Calculated properties

According to r²SCAN, Gd$_3$O$_7$Re (Cmcm) has a field gradient Vzz (Re) of -21.1 ×10²¹ V/m², a field gradient's asymmetry (Re) of 0.39, a quadrupole coupling size (Re) of 992 MHz and a highest NQR line (Re) of 290 MHz.
According to r²SCAN, La2Sc2Si2O (I4/mmm) (remark: metallic, and in good metals electrons carry most of the heat) has a bulk over shear modulus of 1.47, a longitudinal sound speed of 5.71 km/s, a transverse sound speed of 3.41 km/s, a mean sound speed of 3.77 km/s, a Debye temperature of 403 K and a minimum lattice thermal conductivity of 0.90 W/(m K).
According to HSE06 + spin-orbit coupling, Sr2SnBiP (P21/m) has a undoped conductivity over relaxation time (best conducting, 300 K) of 0.0011 ×10¹⁸ per Ω m s, a undoped conductivity over relaxation time (best conducting, 600 K) of 0.16 ×10¹⁸ per Ω m s, a undoped conductivity over relaxation time (best conducting, 900 K) of 1.1 ×10¹⁸ per Ω m s, a undoped conductivity over relaxation time (second, 300 K) of 0.00041 ×10¹⁸ per Ω m s, a undoped conductivity over relaxation time (second, 600 K) of 0.061 ×10¹⁸ per Ω m s and a undoped conductivity over relaxation time (second, 900 K) of 0.41 ×10¹⁸ per Ω m s.
At the r²SCAN level, As$_2$Ca$_3$Rh$_2$ (Pbcm) shows a volume of 21.0 Å³ per atom.
At the GGA-PBEsol level, ordered PbSe$_{0.8}$Te$_{0.2}$ (I4/m) shows a formation energy of -0.49 eV per atom.
According to r2SCAN shifted to the HSE06 gap, LaN$_3$W (R3m) has a refractive index at long wavelengths of 3.21, an electronic permittivity of 10.3, a refractive index at 589 nm of 3.60, a birefringence at long wavelengths of 0.344, a birefringence at 589 nm of 0.462 and an onset of direct absorption at 1 per μm of 2.72 eV.
According to r²SCAN, Mn<sub>3</sub>SiC (No. 63) has a plasma frequency of 3.22 eV, a rms Fermi velocity of 3.48 ×10⁵ m/s, a resistivity times mean free path of 18.1 ×10⁻¹⁶ Ω m², a lowest plasma frequency of 2.37 eV, a highest plasma frequency of 3.77 eV and a resistivity times mean free path along best axis of 13.2 ×10⁻¹⁶ Ω m².
At the r2SCAN+rVV10 level, a neutral Ge vacancy defect (VGe) in GeK$_2$Te$_5$ (I4/mcm) (Ge-rich limit) shows a formation energy of 1.59 eV.
At the a dielectric-dependent hybrid + spin-orbit coupling level, the PbHfO$_3$/KTa$_{0.25}$Nb$_{0.75}$O$_3$ interface on PbHfO$_3$(001) shows a hole barrier from the first layer into the second of 0.425 eV, a calculated first layer's gap of 3.48 eV and a calculated second layer's gap of 2.79 eV.
According to r2SCAN+rVV10, Cl$_6$InMgTl (P$\bar{3}$1c) has an energy above hull of 16 meV/atom, a cohesive energy of 3.29 eV/atom, a density of 3.62 g/cm³ and a formation energy with spin-orbit coupling of -1.641 eV/atom.
According to r2SCAN+rVV10, GeTe2 (C2/c) has a wavelength (dip in reflectance) of 390 nm and a reflectance (dip in reflectance) of 28 %.
At the r²SCAN level, C$_3$Cr$_4$Ga$_3$Y$_2$ (C2/c) shows a states at the Fermi level per eV per atom of its element (Y 4d) of 0.25, a states at the Fermi level per eV per atom of its element (Cr 3d) of 0.70, a states at the Fermi level per eV per atom of its element (Ga 4s) of 0.024, a states at the Fermi level per eV per atom of its element (Ga 4p) of 0.18 and a states at the Fermi level per eV per atom of its element (C 2p) of 0.17.